crystal, space group, method, remark, result
tetragonal TlBCl4, "P-42_1c, No. 114", r2SCAN, -, conventional cell volume (Z = 2) 331.9 Å³
Li2SO4·H2O, P21, vdW-DF-cx, -, unit cell volume (20 atoms) 210.2 Å³
Sb3AlN3As, Pm, PBEsol, -, unit cell volume 145.4 Å³; number of formula units Z 1; volume per atom 18.17 Å³
trigonal BaCoO2, "P3_121, No. 152", MACE-MPA-0 (machine-learned potential), -, cell volume 209.1 Å³; number of formula units Z 3
orthorhombic SrMgO2, "Pnma, No. 62", r2SCAN, -, unit-cell volume (16 atoms) 221.0 Å³; volume per atom 13.81 Å³
PtTi2O6, P42/mnm, r2SCAN, -, cell volume 191.0 Å³; number of formula units Z 2
tetragonal CuIn3P2Te2, "P-4m2, No. 115", r2SCAN+rVV10, -, unit cell volume (Z = 1) 220.7 Å³
tetragonal Hf2VRu, "P4/mmm, No. 123", SevenNet-l3i5 (machine-learned potential), not the ground state, conventional cell volume 68.76 Å³; number of atoms in the cell 4; volume per atom 17.19 Å³
orthorhombic Sn2GeSiO8, "Pmmm, No. 47", MACE-MPA-0 (machine-learned potential), -, unit-cell volume (12 atoms) 129.6 Å³
tetragonal Au3Zn, "P4/mmm, No. 123", PET-OMAD-S (machine-learned potential), -, unit cell volume 64.31 Å³; number of atoms in the cell 4; volume per atom 16.08 Å³
rhombohedral KBO2, "R-3c, No. 167", vdW-DF3-opt2, -, "cell volume V (hexagonal axes, Z = 18) 1002 Å³"
orthorhombic TiNb3P4, "Pmm2, No. 25", HSE06, -, unit cell volume 119.5 Å³; number of formula units Z 1
In2Ga4P3As3, Cm, r2SCAN, -, volume of the unit cell 556.3 Å³; number of atoms in the cell 24
triclinic Sc3CrMn8, "P1, No. 1", r2SCAN, -, unit cell volume 200.8 Å³; number of atoms in the cell 12
monoclinic Al2PAs, "Cm, No. 8", PBE, -, unit-cell volume (24 atoms) 533.1 Å³
monoclinic GaIn3As4, "P2/m, No. 10", LDA, -, conventional cell volume 172.0 Å³; number of atoms in the cell 8; volume per atom 21.49 Å³
tetragonal In5SnBi, "P4/mmm, No. 123", r2SCAN, -, unit cell volume 201.3 Å³; number of atoms in the cell 7
tetragonal LiSbS, "P4/nmm, No. 129", r2SCAN, -, volume of the unit cell 138.5 Å³; number of formula units Z 2; volume per atom 23.09 Å³
tetragonal YNi9Zn2, "P4/mbm, No. 127", r2SCAN, -, conventional cell volume 298.3 Å³; number of formula units Z 2
Sc2CrC3, Pbam, r2SCAN, -, unit cell volume (24 atoms) 267.1 Å³
Ta2Te2Se, C2/m, r2SCAN+rVV10, -, volume of the conventional unit cell 504.4 Å³; number of formula units Z 4
tetragonal Si7C, "P-4m2, No. 115", rMS-RPBEl, -, volume of the conventional unit cell (Z = 1) 140.8 Å³
hexagonal Au3Pd2In, "P-6m2, No. 187", PET-OMat-S (machine-learned potential), -, unit cell volume 106.8 Å³; number of formula units Z 1
rhombohedral GeSb2Te4, "R3m, No. 160", vdW-DF-cx, -, volume of the unit cell (hexagonal axes) 637.6 Å³; number of formula units Z 3